Calculated properties

With r²SCAN+rVV10 with HSE06 band edges, we obtain for the P-3m1 HfSe₂(0001)/R-3m MgAl₂Se₄(0001) interface a valence band offset (HfSe₂ relative to MgAl₂Se₄) of -0.585 eV and a conduction band offset (HfSe₂ relative to MgAl₂Se₄) of -1.54 eV.
With r²SCAN+rVV10 with HSE06 band edges, we obtain for the Pbcm CaNb₂O₄(010)/Pnna SnWO₄(010) interface a valence band offset (CaNb₂O₄ relative to SnWO₄) of 1.70 eV and a conduction band offset (CaNb₂O₄ relative to SnWO₄) of 2.01 eV.
Calculations on P63mc CdSe(11-20) on I4/mmm Ba4Sb2O(101) with r²SCAN+rVV10 with HSE06 band edges yield a valence band offset (CdSe relative to Ba₄Sb₂O) of -1.55 eV and a conduction band offset (CdSe relative to Ba₄Sb₂O) of -1.05 eV.
With r²SCAN+rVV10 with HSE06 band edges, we obtain for the F-43m AlAs(111)A/P-3m1 La₂O₃(0001) interface a valence band offset (AlAs relative to La₂O₃) of 3.26 eV and a conduction band offset (AlAs relative to La₂O₃) of -0.04 eV.
With r²SCAN+rVV10 with HSE06 band edges, we obtain for the Pca2₁ HfO₂(110)/R-3c Al₂O₃(01-12) interface a valence band offset (HfO₂ relative to Al₂O₃) of 0.288 eV and a conduction band offset (HfO₂ relative to Al₂O₃) of -1.87 eV.
Calculations on P42/nmc HfO2(100) on Pm-3m KHgF3(110) with r²SCAN+rVV10 with HSE06 band edges yield a valence band offset (HfO₂ relative to KHgF₃) of -0.56 eV and a conduction band offset (HfO₂ relative to KHgF₃) of 3.57 eV.
With r²SCAN+rVV10 with HSE06 band edges, we obtain for the F-43m GaP(110)/Fd-3m MgAl₂O₄(110) interface a valence band offset (GaP relative to MgAl₂O₄) of 3.30 eV and a conduction band offset (GaP relative to MgAl₂O₄) of -1.76 eV.
With HSE06, we obtain for the I-42d AgInS₂(101)/I-42d ZnSiAs₂(101) interface, coincidence cell 2 (remark: this method missed its lab check) a valence band offset (AgInS₂ relative to ZnSiAs₂) of -0.13 eV and a conduction band offset (AgInS₂ relative to ZnSiAs₂) of -0.37 eV.